GaS [P63/mmc, No. 194] | DFT-HSE06 | computed 1L band gap: 3.27 eV
NaAu2PSe4 [I222] | r2SCAN+rVV10 | computed 1L band gap: 2.14 eV | computed smallest direct gap of the isolated layer: 2.36 eV | computed monolayer bandgap with SOC: 2.02 eV
Sc3SBr7 [P3m1, No. 156] | DFT-HSE06 | computed 1L band gap: 3.78 eV
Zr(HPO3)2 [P-3] | DFT-HSE06 | computed 1L band gap: 6.73 eV
InLiBr4 [C2/m, No. 12] | DFT-HSE06 | computed 1L band gap: 3.77 eV
NiBaCl5 [Immm, No. 71] | r2SCAN+U+rVV10 | computed 1L band gap: 0.48 eV | computed smallest direct gap of the isolated layer: 0.56 eV